First-principles data

Within PW91, FeNbO4 (Cmmm) (remark: not the ground state) is found to have a magnetic moment of 4.83 μB/formula unit.
Ta2Mo2C3 (R-3m) was studied in r2SCAN, where its net magnetic moment equals 0.00 μB per formula unit.
MnBr (C2/m) was studied in r²SCAN+U+rVV10, where its total spin moment equals 0.00 μB/formula unit.
RbCrTiV2O8 (Cm) was studied in r2SCAN, where its total magnetization per formula unit equals 0.00 μB.
Within r2SCAN, LiInO2 (Fd-3m) is found to have a magnetic moment per formula unit of 0.00 μB.
K5Mo11O31 (Amm2) was studied in r2SCAN (remark: the magnetic order is undecided), where its magnetic moment equals 0.38 μB per formula unit.
Cr2Ni5Pt (I4/mmm) was studied in rev-vdW-DF2 (remark: doubtful; another spin order may be lower), where its net magnetic moment equals 4.40 μB per formula unit.
Within r2SCAN, Mg2Co3Si (R-3m) is found to have a magnetic moment per formula unit of 0.00 μB.